ZnSb2O6(100) with a BaSe(100) overlayer | r2SCAN+rVV10 with HSE06 band edges | ΔEv (BaSe relative to ZnSb2O6): 2.13 eV | ΔEc (BaSe relative to ZnSb2O6): 1.99 eV
CuAlTe2(110) with an InP(110) overlayer, coincidence cell 3 | HSE (remark: this method missed its lab check) | ΔEv (InP relative to CuAlTe2): -0.46 eV | ΔEc (InP relative to CuAlTe2): -1.18 eV
Sb2TeSe2(0001) with a monoclinic HfZrO4(001) [ferroelectric hafnia (100)] overlayer | r2SCAN+rVV10 with HSE06 band edges | ΔEv (HfZrO4 relative to Sb2TeSe2): -3.67 eV | ΔEc (HfZrO4 relative to Sb2TeSe2): 1.55 eV
SrNb2O6(011) with an Ag2ZnSnS4(110) overlayer | r2SCAN+rVV10 with HSE06 band edges | ΔEv (Ag2ZnSnS4 relative to SrNb2O6): 2.19 eV | ΔEc (Ag2ZnSnS4 relative to SrNb2O6): -0.997 eV
Mg2Si(110) with a CuInTe2(110) overlayer | r2SCAN+rVV10 with HSE06 band edges | ΔEv (CuInTe2 relative to Mg2Si): -0.286 eV | ΔEc (CuInTe2 relative to Mg2Si): 0.00708 eV
Bi2MoO6(120) with a TlF(100) overlayer | r2SCAN+rVV10 with HSE06 band edges | ΔEv (TlF relative to Bi2MoO6): 1.00 eV | ΔEc (TlF relative to Bi2MoO6): 1.45 eV
Xe(100) with an AlInP2(100) [zincblende (110)] overlayer | r2SCAN+rVV10 with HSE06 band edges | ΔEv (AlInP2 relative to Xe): 2.59 eV | ΔEc (AlInP2 relative to Xe): -2.19 eV
CeO2(111) with a BaMg2P2(0001) overlayer | r2SCAN+rVV10 with HSE06 band edges | ΔEv (BaMg2P2 relative to CeO2): 2.44 eV | ΔEc (BaMg2P2 relative to CeO2): 0.72 eV